Computed values

Within HSE06 with spin–orbit coupling, holes in tetragonal silver mercury aluminum selenide (AgHg2AlSe4) [I-42m] is found to have a thermoelectric power at 900 K and a carrier density of 1e+18 cm⁻³ of 580 μV/K, a thermoelectric power at 900 K and a carrier density of 1e+19 cm⁻³ of 546 μV/K, a thermoelectric power at 900 K and a carrier density of 1e+20 cm⁻³ of 352 μV/K and a thermoelectric power at 900 K and a carrier density of 1e+21 cm⁻³ of 171 μV/K.